Calculated properties

- LiTlPdO4 (Imma, #74): DFT (r2SCAN) energy above hull 78 meV/atom, cohesive energy 3.70 eV/atom, density 6.89 g/cm³, formation energy with spin-orbit coupling -0.954 eV/atom
- RbMgScF6 (Imma, #74): DFT (r2SCAN) energy above hull 21 meV/atom, cohesive energy 5.17 eV/atom, density 3.07 g/cm³
- LiPbCrCl6 (P-31c, #163): r²SCAN+U energy above hull 30 meV/atom, density 3.66 g/cm³, formation energy with spin-orbit coupling -1.484 eV/atom
- ordered Rb0.5Li0.5AgTe (C2/m, #12): r²SCAN+rVV10 energy above hull 11 meV/atom, cohesive energy 3.00 eV/atom, density 5.57 g/cm³, formation energy with spin-orbit coupling -0.691 eV/atom
- K2ZrAs2O6 (P-3m1, #164): DFT (r2SCAN) energy above hull 21 meV/atom, cohesive energy 4.96 eV/atom, density 3.54 g/cm³
- K2Tl3NpS6 (C2/m): r²SCAN+rVV10 energy above hull 137 meV/atom, cohesive energy 3.62 eV/atom, density 5.56 g/cm³, formation energy with spin-orbit coupling -0.922 eV/atom
- Rb4AgPu3O12 (I4/m, #87): r²SCAN+U energy above hull 3 meV/atom, density 7.07 g/cm³
- CsMnPuS3 (Cmcm, #63): r²SCAN+rVV10 energy above hull 11 meV/atom, cohesive energy 4.56 eV/atom, density 5.21 g/cm³, formation energy with spin-orbit coupling -1.680 eV/atom
- Tl2MgF4 (I4/mmm, #139): DFT (r2SCAN) energy above hull 0.0 meV/atom, cohesive energy 4.08 eV/atom, density 7.40 g/cm³, formation energy with spin-orbit coupling -2.683 eV/atom
- K2Be2Si6O15 (Cmc21): DFT (r2SCAN) energy above hull 0.0 meV/atom, cohesive energy 6.15 eV/atom, density 2.52 g/cm³
- RbK2Bi (P-6m2, #187): r²SCAN+rVV10 energy above hull 22 meV/atom, cohesive energy 1.80 eV/atom, density 3.36 g/cm³, formation energy with spin-orbit coupling -0.493 eV/atom
- Ba2TaMoN5 (Cmc21, #36): DFT (r2SCAN) energy above hull 60 meV/atom, cohesive energy 5.64 eV/atom, density 6.86 g/cm³, formation energy with spin-orbit coupling -1.012 eV/atom
- Ba2As (Cmc21): r²SCAN+rVV10 energy above hull 50 meV/atom, cohesive energy 3.60 eV/atom, density 4.71 g/cm³
- O3-sodium chromite (R-3m, #166): r²SCAN+U energy above hull 0.0 meV/atom, density 4.37 g/cm³
- CsPrMo2O8 (Pccm, #49): DFT (r2SCAN) (remark: 4f levels left out) energy above hull 0.0 meV/atom, density 4.77 g/cm³
- RaYb2F8 (C2/m, #12): DFT (r2SCAN) (remark: One compound that might be among its lowest competing phases, Ra4Yb3F17 (structure by analogy, space group P1, with 48 atoms in its primitive cell), went uncalculated, so the energy above the hull may be too low) energy above hull 0.0 meV/atom
- NaPm(SeO4)2 (I-4m2, #119): DFT (r2SCAN) (remark: 4f levels left out) energy above hull 0.0 meV/atom, density 4.52 g/cm³
- Cs3Tl2NpF9 (P-3m1, #164): r²SCAN+U energy above hull 63 meV/atom, density 5.39 g/cm³
- double perovskite YNMO: r²SCAN+U energy above hull 0.0 meV/atom, density 5.93 g/cm³
- BaCuP2O7 (P-1): r²SCAN+U energy above hull 0.0 meV/atom, density 4.36 g/cm³
- BaSiF6 (Fm-3m): DFT (r2SCAN) energy above hull 85 meV/atom, cohesive energy 5.25 eV/atom, density 2.95 g/cm³ [measured: BaSiF6 (R-3m): density 4.29 g/cm³ (294 K)]
- C15H14N2OS (P-1, #2): r²SCAN+rVV10 energy above hull 190 meV/atom, cohesive energy 5.04 eV/atom, density 1.39 g/cm³
- C14H12N2O6Zn (C2/c, #15): r²SCAN+rVV10 energy above hull 207 meV/atom, cohesive energy 5.09 eV/atom, density 1.91 g/cm³
- Ca2CoPoO6 (P21/c, #14): r²SCAN+U energy above hull 54 meV/atom, density 5.91 g/cm³, formation energy with spin-orbit coupling -1.957 eV/atom